DFT results

ScSn3 in No. 221; r2SCAN+rVV10; crystal density 6.96 g/cc; E_compound − E_competing phases 130 meV/atom; energy of cohesion 3.92 eV per atom; total density of states (TDOS) at E_F 0.61 per eV per atom